formula & symmetry & theory & result \\
\hline
Hf1 N6 Nb5 & C2/m, monoclinic & DFT-LDA & cell volume V (Z = 2) 251.9 Å³; volume per atom 10.50 Å³ \\
Cu1 Ti1 W2 & P4mm, tetragonal & DFT (PBEsol) & volume of the unit cell (Z = 1) 58.82 Å³; volume per atom 14.71 Å³ \\
Hg3 I1 S1 & Pm-3m, cubic & r2SCAN meta-GGA & volume of the conventional unit cell 150.8 Å³; number of atoms in the cell 5 \\
chalcopyrite AgAlS2 & I-42d, tetragonal & OFR2 & cell volume V 333.8 Å³; number of atoms in the cell 16 \\